Task: estimate the DFT (PBEsol) result for zinc-blende GaAs (P = 4 GPa).
Answer: αV/3 (300 K) 3.939 ppm/°C, macroscopic Grüneisen parameter at 300 K 0.583, Cp at 300 K 46.16 J/(mol K) and S(298.15 K) 64.62 J/(mol K)
Measurements on GaAs (F-43m) find a linear thermal expansion coefficient of 5.8 10⁻⁶/K (undoped). Measurements on GaAs (F-43m) at ambient pressure find a Grüneisen parameter of 0.72 (298 K). Measurements on GaAs (zincblende, F-43m) at ambient pressure find a heat capacity of 50.6 J/(mol K) (300 K) and a standard entropy of 15 cal/(mol K) (298 K).

Q: What does DFT (PBEsol) give for tetragonal Co2YSi2 [I4/mmm, tetragonal]?
A: The lowest zone-centre optic mode frequency (negative when imaginary) is 176.9 cm^-1, the αV/3 (300 K) is 8.188 ppm/°C, the macroscopic Grüneisen parameter at 300 K is 1.523, the Cp at 300 K is 110.95 J/(mol K) and the S(298.15 K) is 118.15 J/(mol K).